Calculated properties

Formula & Space group & Case & Method & Remark & Result \\
\hline
SiCN glass (atomic ratio Si:C:N = 42:42:16, density 2.716 g/cm³) & - & - & r2SCAN+rVV10 & a learned potential made the glass; this method failed its lab check; its conductivities tend to be low & 100 K thermal conductivity by the Allen-Feldman (AF) method 0.503 W m-1 K-1; 150 K thermal conductivity by the Allen-Feldman (AF) method 0.804 W m-1 K-1; 200 K thermal conductivity by the Allen-Feldman (AF) method 1.02 W m-1 K-1; 250 K thermal conductivity by the Allen-Feldman (AF) method 1.17 W m-1 K-1; 400 K thermal conductivity by the Allen-Feldman (AF) method 1.41 W m-1 K-1; 500 K thermal conductivity by the Allen-Feldman (AF) method 1.49 W m-1 K-1 \\
La$_{12}$Ni$_5$In intermetallic & Immm & - & DFT-r2SCAN & - & calculated bandgap energy 0.00 eV \\
CoRuSe2 & P-4m2 & - & r2SCAN+rVV10 & - & volume 19.0 A^3/atom \\
Tl2SiS3 & P-1 & interstitial H, in the growth that favours it most & r2SCAN+rVV10 with HSE06 band edges & - & formation energy at the VBM for charge state +1 0.05 eV; formation energy at the VBM for charge state -1 2.77 eV \\
Ba3(BO3)2 & R-3c & - & diffusion Monte Carlo on cohesion (with LDA's fixed nodes) & - & DMC cohesive energy 6.14 eV atom⁻¹ \\
TaTiGe$_2$As$_2$ & P4mm & - & DFT-PBEsol & - & volume 16.4 A^3/atom \\
rippite (NbKSi$_2$O$_7$) & - & (101) facet & DFT-r2SCAN & may be polar & surface energy σ 1.36 J/m2 \\
Ta2NbW & P4/mmm & - & DFT-r2SCAN & - & 11 component of the elastic stiffness tensor in Voigt notation 300 GPa; 12 component of the elastic stiffness tensor in Voigt notation 195 GPa; 13 component of the elastic stiffness tensor in Voigt notation 173 GPa; 33 component of the elastic stiffness tensor in Voigt notation 316 GPa; 44 component of the elastic stiffness tensor in Voigt notation 52.1 GPa; 66 component of the elastic stiffness tensor in Voigt notation 74.7 GPa \\
barium copper aluminum silicide (BaCuAlSi$_2$) & I$\bar{4}$m2 & - & PET-OMat-S (machine-learned potential) & - & heat of formation -0.28 eV atom⁻¹ \\
yttrium cobalt germanide (Y$_2$Co$_3$Ge) & P6$_3$/mmc & - & PBEsol+DMFT & - & maximum long-time d-shell magnetic moment in the paramagnetic phase 0.314 Bohr magnetons; maximum instantaneous local moment of a d shell 1.475 Bohr magnetons \\
YHfCu$_2$Ga$_2$ intermetallic & P$\bar{6}$m2 & - & DFT-r2SCAN & - & distance between the nearest copper and gallium atoms 2.45 angstrom; distance between the nearest hafnium and copper atoms 2.79 angstrom; distance between the nearest yttrium and gallium atoms 3.08 angstrom \\
Dy2CdGe2 & P4/mbm & holes & DFT-HSE06 & - & Seebeck coefficient at 300 K and a carrier concentration of 1e+18 cm⁻³ 0 μV/K; Seebeck coefficient at 300 K and a carrier concentration of 1e+19 cm⁻³ 0 μV/K; Seebeck coefficient at 300 K and a carrier concentration of 1e+20 cm⁻³ 0 μV/K; Seebeck coefficient at 300 K and a carrier concentration of 1e+21 cm⁻³ 0 μV/K \\
magnesium cobalt fluoride (MgCoF$_6$) & R$\bar{3}$ & - & r2SCAN+U & - & electron effective mass m* 47.00 m_e \\
Pd$_2$Co$_2$ZrHf$_2$As$_4$ & Pm & - & DFT-r2SCAN & - & heat of formation -0.77 eV atom⁻¹ \\
CrO$_2$F$_2$ & P2$_1$/c & (100) facet, F-terminated, with F and Cr beneath & r2SCAN+rVV10 & - & F surface-atom displacement along the outward normal, referenced to the slab center 0.34 angstrom \\
AlInP$_2$ (100) [zincblende (110)]/AlInAs$_2$ (112) [zincblende (110)] heterointerface, coincidence cell 3 & - & - & DFT-HSE06 & not checked against measurements & valence-band edge of the film above that of the substrate -0.53 eV; conduction-band edge of the film above that of the substrate 0.24 eV \\
barium protactinium sulfide (BaPa$_2$S$_6$) & P$\bar{3}$1m & - & r2SCAN+rVV10 & - & electron effective mass m* 8.10 m_e \\
zinc beryllium telluride (ZnBe$_2$Te$_3$) & Cc & at 600 K & DFT-r2SCAN & - & median mean free path Λ of thermal energy carriers 86 nm; median phonon group velocity (heat-carrying modes) 2.2 km s⁻¹; median lifetime of the phonons responsible for heat conduction 32 ps \\
Li$_2$Mo$_2$O$_{11}$Se$_2$ & Pmn2$_1$ & - & revPBE+D3 & - & lattice parameter along the a axis 8.301 angstrom; cell parameter along the b axis 16.709 angstrom; cell length c 19.274 angstrom \\
La4SbTe2Se & P2/m & at 300 K & r2SCAN+rVV10 & - & third- to second-order force ratio F$_3$/F$_2$ in percent at classical thermal displacements 18; Γ$_{4ph}$ as a percentage of Γ$_{total}$ for heat-carrying phonons 13; off-diagonal contribution to lattice thermal conductivity in percent 1 \\
SrCu$_3$In$_3$ intermetallic & Pmmn & - & DFT-r2SCAN & - & spectral width of the indefinite-permittivity range 0.00 eV; average interband ε₂ between 800 and 2500 nm 56 \\
MgSrP$_3$O$_2$N$_5$ & P2$_1$/c & H interstitial ($\mathrm{H_{i}}$), in the growth that favours it most & r2SCAN with HSE06 band edges & - & defect formation enthalpy with the Fermi energy at midgap 2.09 eV \\
CdRbGeP$_2$ & P$\bar{1}$ & - & r2SCAN+rVV10 & - & hole eff. mass (17° from ab-plane normal) 0.47 m_e; effective mass of holes at 12° to the b-axis 1.3 m_e; hole effective mass at 2 degrees from the direction perpendicular to the bc plane 19 m_e \\
CaB2N2H10 & C2 & - & r2SCAN+rVV10 & - & vibrational Helmholtz free energy at 50 K 218 meV per atom; vibrational Helmholtz free energy at 100 K 217 meV per atom; vibrational Helmholtz free energy at 200 K 212 meV per atom; vibrational Helmholtz free energy at 298 K 204 meV per atom; vibrational Helmholtz free energy at 600 K 159 meV per atom; vibrational Helmholtz free energy at 1000 K 65 meV per atom \\